Calculated properties

Ga$_{2}$InN$_{3}$ [I$\bar{4}$m2]
functional: optB88-vdW
electron effective mass: 0.07 electron masses

GaAlN2 [P3m1], +2% biaxial strain in the (11-20) plane, other dimensions held
functional: PBEsol+D3
hole mass (harmonic mean over directions): 0.538 m_e

low kalsilite (AlKO$_{4}$Si)
functional: HSE06
theoretical least direct gap: 6.38 eV
density: 2.58 g/cm³
energy above competing phases: -47 meV/atom
lab value: density = 2.6 g/cm³ (kalsilite)

aluminum, +1.6% biaxial strain in the (111) plane, other dimensions held
functional: PBE
resistivity times mean free path, ρλ (in the basal plane): 4.939 10⁻¹⁶ Ω m²
resistivity times mean free path, ρλ (along c): 5.040 10⁻¹⁶ Ω m²

ordered In$_{0.5}$Sc$_{0.5}$N [P3m1]
functional: PBEsol
lowest optical phonon at the zone centre (negative if imaginary): 121.5 cm⁻¹
mean electronic relative permittivity: 6.903
long-wavelength refractive index (mean over directions): 2.627

Al$_{3}$NiPt [P3m1]
functional: PBEsol
bulk modulus: 151 GPa

HfTaNbC3 [I4mm]
functional: PBE
theoretical band gap: 0.00 eV

KSr2SbTe4 [R-3m]
functional: r2SCAN+rVV10
theoretical band gap: 0.00 eV

Li2Ni3RhO6 [C2/m]
functional: r2SCAN+U
theoretical least direct gap: 0.32 eV

CsLiMg2Bi2 [P4/nmm]
functional: HSEsol
theoretical least direct gap: 1.26 eV
density: 5.39 g/cm³

LaTe$_{5}$ [P4/nmm]
functional: r2SCAN+rVV10
volume: 32.8 Å³ per atom

thallium bismuth telluride [R$\bar{3}$m]
functional: PBEsol
shear modulus (Hill average): 20.94 GPa
Young's modulus (Hill average): 52.39 GPa
elastic constant C11: 68.77 GPa
elastic constant C12: 16.98 GPa
elastic constant C13: 26.09 GPa